WC gives ZrGaInAl in Pmmm, no. 47 a density of states N(E) averaged over approximately EF ± 0.2 eV of 0.408 states/eV per atom and a mean carrier speed at the Fermi energy of 6.455 10⁵ m/s.
r2SCAN+rVV10 gives K11Bi5O12 in Cm a bulk elastic modulus of 33 GPa.
r2SCAN+rVV10 and r2SCAN predicts that ReO3F in P2/c, no. 13 has a Frohlich coupling strength for holes of 7.34 and a mean longitudinal optical phonon energy of 57 meV.
r2SCAN+rVV10 with HSE06 band edges predicts that Sn(100) on PbWO4(101) (scheelite structure) has an n-type barrier height of 1.86 eV.
r²SCAN predicts that the (111) surface plane of DyCu4Ag in F-43m, no. 216 (Ag termination above Cu) has a work function of 4.37 eV.
r²SCAN predicts that Co2Ru in Fd-3m has a formation energy of 0.12 eV/atom.
r²SCAN predicts that BaLaAlO4 in P212121, no. 19 has a vibrational contribution to the free energy at 50 K of 60 meV/atom, a vibrational contribution to the free energy at 100 K of 57 meV/atom, a vibrational contribution to the free energy at 200 K of 45 meV/atom, a vibrational contribution to the free energy at 298 K of 25 meV/atom, a vibrational contribution to the free energy at 600 K of -75 meV/atom and a vibrational contribution to the free energy at 1000 K of -263 meV/atom.
r²SCAN predicts that CsBaPO4 in P21/m, no. 11 has an energy above hull (E_hull) of 27 meV/atom, an E_coh of 5.32 eV/atom and a calculated density of 4.25 g/cm^3.
HSE06+D3 gives Mo2Te3Se in P3m1 a theoretical minimum direct energy gap of 1.40 eV, a calculated density of 8.29 g/cm^3 and an energy relative to the most stable decomposition products of 19 meV/atom.
r²SCAN gives the Y_Zr–Ti_Hf complex in ordered Hf0.5Zr0.5O2 in Pc, no. 7 (ordered mixed crystal) (remark: the host may rearrange around Ti_Hf–Y_Zr(+1)) an association energy (energy released on pairing) for (Ti_Hf–Y_Zr)^+ from Ti_Hf^+ + Y_Zr^0 of 0.20 eV.
r²SCAN predicts that Fe20Ga3B6 in Fm-3m, no. 225 has a bulk elastic modulus of 178 GPa.
r2SCAN+rVV10 predicts that InSn3Te4 in P4/mmm, no. 123 has a Vzz at the In nucleus of 1.49 ×10²¹ V/m², an indium electric field gradient (EFG) asymmetry parameter of 0.00, an absolute value of eQV_zz/h at the indium nucleus of 27.8 MHz and a highest nuclear quadrupole resonance frequency of indium of 4.64 MHz.